Simulation summary

Compound	Symmetry	Method	Remark	Total spin moment [μB per formula unit]
α-CoI2	-	rVV10	in its own antiferromagnetic order	0.00
LiCuIn2S4	I-4, No. 82	r²SCAN	-	0.00
Li2MgNi3O8	R-3m	r²SCAN	-	0.00
SrP2O6	C2221, No. 20	r²SCAN	-	0.00
MoSi	P213	r²SCAN	-	0.00
Pt3Sn2Sb4	Pm, No. 6	GGA-PBEsol	-	0.00
TiSnSi	Cmcm, No. 63	r²SCAN	-	0.00
HfTiIr2Co2Ga2	P-4m2, No. 115	r²SCAN	other calculations of this phase find no net moment	2.01
RaMn2F6	P-31m, No. 162	r2SCAN+U	-	10.00
Mo6NiSe8	R-3, No. 148	GGA-PBE	another spin order may be lower	0.63
Ni31B30	C2/m, No. 12	r²SCAN	-	0.00
YBaCuFeO5	P4mm, No. 99	r²SCAN	other calculations of this phase find no net moment	4.79